Simulation summary

r2SCAN run on high-pressure clinoenstatite (MgSiO3) (C2/c), (110) surface, ending in O over Mg finished: height of occupied surface states above the valence-band maximum (VBM) = 0.46 eV, empty surface state depth below EC = 0.17 eV, isotropic surface stress f (tensile positive) = 1.6 N/m
r2SCAN+rVV10 with HSE06 band edges run on MgPSe3 on phosphorene finished: band offset CBM(MgPSe3) − CBM(phosphorene) = 0.283 eV
r2SCAN run on cubic cesium perchlorate (F-43m) (remark: signs depend on the cell's orientation) finished: second-order NLO tensor element d14 = -0.33 pm/V
r2SCAN run on Sc2MoRu3 (Cmmm) finished: L* value = 82, a* value = -2, b* value = 3, CIELAB chroma = 4
r2SCAN+U+rVV10 run on CsTlVCl6 (C2) finished: Curie–Weiss θ = 6.1 K
r2SCAN run on hexagonal HoCo6Ge6 (P6/mmm) finished: theoretical density = 9.19 g/cm3
r2SCAN run on orthorhombic lithium peroxide (Li2O2) (Cmce) finished: effective mass of holes in the b direction = 1.2 mₑ, hole effective mass along [001] = 2.6 mₑ, hole effective mass along [100] = 5.2 mₑ
r2SCAN run on Sn6SiO8 (F-43m), neutral Si vacancy finished: net moment change per monovacancy (ΔM_vac) = 3.98 μ_B
r2SCAN run on cubic ScHfCu2 (Fm-3m) finished: Sc 3d PDOS per atom integrated over occupied states = 1.9, occupied Sc 3d band center relative to the Fermi level = -2.24 eV, Hf 5d PDOS per atom integrated over occupied states = 3.3, occupied Hf 5d band center relative to the Fermi level = -2.25 eV, Cu 3d PDOS per atom integrated over occupied states = 9.6, occupied Cu 3d band center relative to the Fermi level = -3.57 eV
r2SCAN run on tetragonal Sc2MgFe (P4/mmm) finished: position of the reflectivity dip = 740 nm, R_min at the reflectivity dip = 51 %
r2SCAN+U run on orthorhombic NdNiO3 finished: average QTAIM charge of Nd = 2.22 e, average QTAIM charge of Ni = 1.44 e, average QTAIM charge of O = -1.22 e
r2SCAN run on Ba3ZrRu2O9 (P63/mmc) finished: Ba 5d partial density of states at the Fermi level per eV per Ba atom = 0.041, Zr 4d partial density of states at the Fermi level per eV per Zr atom = 0.081, Ru 4d partial density of states at the Fermi level per eV per Ru atom = 1.35, O 2p partial density of states at the Fermi level per eV per O atom = 0.14